First-principles data

We ran PET-MAD-S 1.6 (machine-learned potential) on Zn2GeSiN4 (Pc) and found that its cell volume V is 172.8 Å³ and its number of formula units Z is 2.
When Zr2GeSiO8 (I-4) is calculated with DFT-PBE, the cell volume V (24 atoms) is 250.1 Å³.
We ran DFT-r2SCAN on IrMg2 (Pnma) and found that its cell volume V is 195.2 Å³ and its number of atoms in the cell is 12.
When LaCN2Br (P21/m) is calculated with PET-OMAD-S (machine-learned potential), the cell volume V is 168.4 Å³ and the number of atoms in the cell is 10.
We ran DFT-PBEsol on Zr3Sb (Pm-3m) and found that its cell volume V (4 atoms) is 85.16 Å³.
We ran r²SCAN+rVV10 on yttrium pyrosilicate (C2/m) and found that its cell volume V is 1127 Å³ and its number of formula units Z is 8.
When rutile-type nickel(II) fluoride is calculated with DFT-PBE, the cell volume V (Z = 2) is 69.33 Å³.
We ran DFT-r2SCAN on GdAu (Cmcm) and found that its cell volume V is 195.8 Å³ and its number of formula units Z is 4.
We ran PET-OMat-S (machine-learned potential) on Hg5S2SeTe2 (R3m) and found that its cell volume V (hexagonal axes) is 948.5 Å³ and its number of formula units Z is 3.
We ran DFT-r2SCAN on Ga2Pt2K (P-3m1) and found that its cell volume V is 119.3 Å³ and its number of formula units Z is 1.
When L21 AlNi2V is calculated with MACE-MPA-0 (machine-learned potential), the cell volume V is 194.2 Å³ and the number of formula units Z is 4.
We ran DFT-r2SCAN on 2H-copper gallium oxide and found that its cell volume V (Z = 2) is 87.10 Å³.